Simulation summary

lithium aluminum selenide in I-42d, no. 122, neutral aluminum vacancy (VAl), μ_Al at the Al-rich limit; r²SCAN; formation energy 5.58 eV
Cu2SiTe2Se in Cmc21; r²SCAN; electron Frohlich coupling 0.142; electron polaron binding 4.6 meV; electron polaron mass 0.47 m_e; hole Frohlich coupling 0.161; hole polaron binding 5.2 meV; hole polaron mass 0.58 m_e